First-principles data

At the HSE06 with r2SCAN's spin-orbit shift level, a HfS<sub>3</sub>/GaS heterobilayer shows a theoretical band gap E<sub>g</sub> of GaS of 3.297 eV and a theoretical band gap E<sub>g</sub> of HfS<sub>3</sub> of 1.937 eV.
According to HSE06 with r2SCAN's spin-orbit shift, MoTeS on WTe2 (remark: unreliable, as it has next to no gap) has a theoretical band gap E<sub>g</sub> of WTe<sub>2</sub> of 1.14 eV and a theoretical band gap E<sub>g</sub> of MoTeS of 1.49 eV.
At the HSE06 with r2SCAN's spin-orbit shift level, a MoSeTe/WTeS heterobilayer shows a theoretical band gap E<sub>g</sub> of WTeS of 1.65 eV and a theoretical band gap E<sub>g</sub> of MoSeTe of 1.59 eV.
At the HSE06 with r2SCAN's spin-orbit shift level, a ZrSSe/Mo<sub>x</sub>W<sub>1−x</sub>Se<sub>2</sub> (x = 0.5) heterobilayer shows a theoretical band gap E<sub>g</sub> of Mo<sub>0.5</sub>W<sub>0.5</sub>Se<sub>2</sub> of 1.76 eV and a theoretical band gap E<sub>g</sub> of ZrSSe of 1.38 eV.
At the HSE06 with r2SCAN's spin-orbit shift level, ScOBr on GeSe shows a theoretical band gap E<sub>g</sub> of GeSe of 1.82 eV and a theoretical band gap E<sub>g</sub> of ScOBr of 4.83 eV.
At the HSE06 with r2SCAN's spin-orbit shift level, a TiNBr/CdI<sub>2</sub> heterobilayer shows a theoretical band gap E<sub>g</sub> of CdI<sub>2</sub> of 3.116 eV and a theoretical band gap E<sub>g</sub> of TiNBr of 1.597 eV.
According to HSE06 with r2SCAN's spin-orbit shift, a Bi<sub>2</sub>Se<sub>3</sub>/MgPSe<sub>3</sub> heterobilayer has a theoretical band gap E<sub>g</sub> of MgPSe<sub>3</sub> of 3.04 eV and a theoretical band gap E<sub>g</sub> of Bi<sub>2</sub>Se<sub>3</sub> of 0.915 eV.
According to HSE06 with r2SCAN's spin-orbit shift, PtTeSe on PtSeTe has a theoretical band gap E<sub>g</sub> of PtSeTe of 1.13 eV and a theoretical band gap E<sub>g</sub> of PtTeSe of 1.13 eV.
At the HSE06 with r2SCAN's spin-orbit shift level, an InOBr/ZrSSe heterobilayer shows a theoretical band gap E<sub>g</sub> of ZrSSe of 1.38 eV and a theoretical band gap E<sub>g</sub> of InOBr of 3.65 eV.
According to HSE06 with r2SCAN's spin-orbit shift, a PtS<sub>2</sub>/WSSe heterobilayer has a theoretical band gap E<sub>g</sub> of WSSe of 1.904 eV and a theoretical band gap E<sub>g</sub> of PtS<sub>2</sub> of 2.621 eV.
At the HSE06 with r2SCAN's spin-orbit shift level, a GaS/InSe heterobilayer shows a theoretical band gap E<sub>g</sub> of InSe of 2.39 eV and a theoretical band gap E<sub>g</sub> of GaS of 3.30 eV.
According to HSE06 with r2SCAN's spin-orbit shift, a GeI<sub>2</sub>/PtTe<sub>2</sub> heterobilayer has a theoretical band gap E<sub>g</sub> of PtTe<sub>2</sub> of 0.646 eV and a theoretical band gap E<sub>g</sub> of GeI<sub>2</sub> of 2.66 eV.
According to HSE06 with r2SCAN's spin-orbit shift, a Sb<sub>2</sub>Te<sub>2</sub>Se/SnS heterobilayer has a theoretical band gap E<sub>g</sub> of SnS of 2.13 eV and a theoretical band gap E<sub>g</sub> of Sb<sub>2</sub>Te<sub>2</sub>Se of 0.762 eV.
At the HSE06 with r2SCAN's spin-orbit shift level, a SnO/MoO<sub>3</sub> heterobilayer (remark: unreliable, as it has next to no gap) shows a theoretical band gap E<sub>g</sub> of MoO<sub>3</sub> of 3.04 eV and a theoretical band gap E<sub>g</sub> of SnO of 3.96 eV.